| Crystal | Space group | Method | Result |
|---|---|---|---|
| Ti2Ta2Nb3 | C2/m, monoclinic | r²SCAN | shear modulus 25.1 GPa; Young's modulus 71.4 GPa; Poisson ratio 0.42; density 9.84 g/cm³; hydrostatic bulk modulus 157 GPa; universal anisotropy index 4.8 |
| Mn2ZnGa2 | C2/m, monoclinic | r²SCAN | shear modulus 35.4 GPa; Young's modulus 91.1 GPa; Poisson ratio 0.29; density 6.70 g/cm³; hydrostatic bulk modulus 68.6 GPa; universal anisotropy index 2.6 |
| BaMgZnGe2 | I-4m2, tetragonal | r²SCAN | shear modulus 38.6 GPa; Young's modulus 93.3 GPa; Poisson ratio 0.21; density 5.36 g/cm³; hydrostatic bulk modulus 53.0 GPa; universal anisotropy index 0.24 |
| Zr2PdPt3Si4 | P-4m2, tetragonal | r²SCAN | shear modulus 39.6 GPa; Young's modulus 111 GPa; Poisson ratio 0.40; density 10.1 g/cm³; hydrostatic bulk modulus 188 GPa; universal anisotropy index 0.33 |
| Ca2TaMoO6 | C2/m, monoclinic | r2SCAN+U | shear modulus 80.0 GPa; Young's modulus 208 GPa; Poisson ratio 0.30; density 6.07 g/cm³; hydrostatic bulk modulus 175 GPa; universal anisotropy index 0.76 |
| W8Ru | I4/mmm, tetragonal | r²SCAN | shear modulus 143 GPa; Young's modulus 374 GPa; Poisson ratio 0.30; density 18.5 g/cm³; hydrostatic bulk modulus 317 GPa; universal anisotropy index 0.01 |
| PrCuAl | P-62m, hexagonal | r²SCAN | shear modulus 30 GPa; Young's modulus 80 GPa |
| Rh7Al | Fm-3m, cubic | r²SCAN | shear modulus 141 GPa; Young's modulus 359 GPa; Poisson ratio 0.27; density 11.4 g/cm³; hydrostatic bulk modulus 264 GPa; universal anisotropy index 0.46 |
| Ti2O(PO4)2·2H2O | P-1 | r²SCAN | shear modulus 28.3 GPa; Young's modulus 71.7 GPa; Poisson ratio 0.27; density 2.67 g/cm³; hydrostatic bulk modulus 38.3 GPa; universal anisotropy index 3.6 |
| LuCo3CuB | P6/mmm, hexagonal | r²SCAN | shear modulus 74 GPa; Young's modulus 192 GPa |
| TiMoBe4 | P63/mmc, hexagonal | PBEsol | shear modulus 126 GPa; Young's modulus 301 GPa |
| CrPSeS3 | C2/m, monoclinic | r2SCAN+rVV10 | shear modulus 19.9 GPa; Young's modulus 49.0 GPa; Poisson ratio 0.23; density 3.35 g/cm³; hydrostatic bulk modulus 24.2 GPa; universal anisotropy index 3.5 |
| PtBe4Al | R-3m, rhombohedral | r²SCAN | shear modulus 125 GPa; Young's modulus 298 GPa |
| Ba4LaSn3O12 | Im-3m, cubic | r²SCAN | shear modulus 69.1 GPa; Young's modulus 177 GPa; Poisson ratio 0.28; density 6.60 g/cm³; hydrostatic bulk modulus 134 GPa; universal anisotropy index 0.23 |
| Sc2CuAl | Fm-3m, cubic | r²SCAN | shear modulus 44 GPa; Young's modulus 114 GPa |
| La2CrSbO7 | Imma, orthorhombic | r2SCAN+U | shear modulus 89.9 GPa; Young's modulus 230 GPa; Poisson ratio 0.28; density 6.39 g/cm³; hydrostatic bulk modulus 175 GPa; universal anisotropy index 0.07 |
| Ca4AgAl | P4/mmm, tetragonal | r²SCAN | shear modulus 16.5 GPa; Young's modulus 41.2 GPa; Poisson ratio 0.25; density 2.63 g/cm³; hydrostatic bulk modulus 27.3 GPa; universal anisotropy index 0.38 |
| TiFeCoSn | F-43m | r²SCAN | shear modulus 93.2 GPa; Young's modulus 232 GPa; Poisson ratio 0.25; density 8.32 g/cm³; hydrostatic bulk modulus 152 GPa; universal anisotropy index 0.14 |
| CaTcO3 | Pnma | r²SCAN | shear modulus 91 GPa; Young's modulus 236 GPa |
| NdGeBO5 | P21/c, monoclinic | r²SCAN | shear modulus 68.3 GPa; Young's modulus 176 GPa; Poisson ratio 0.29; density 5.37 g/cm³; hydrostatic bulk modulus 138 GPa; universal anisotropy index 0.08 |
| sinhalite (MgAlBO4) | - | r2SCAN+rVV10 | shear modulus 124 GPa; Young's modulus 304 GPa |
| In4Sb2S9 | P-3c1, trigonal | r²SCAN | shear modulus 25 GPa; Young's modulus 67 GPa |
| KPrSiS4 | P21 | r²SCAN | shear modulus 14 GPa; Young's modulus 35 GPa |
| Sr2MgIn4Ga3 | P-4m2, tetragonal | r²SCAN | shear modulus 22.6 GPa; Young's modulus 58.2 GPa; Poisson ratio 0.29; density 5.67 g/cm³; hydrostatic bulk modulus 45.5 GPa; universal anisotropy index 0.50 |